[r2SCAN] Pt2Au2Zn3 (C2/m): mean interband ε2 from 800 to 2500 nm = 27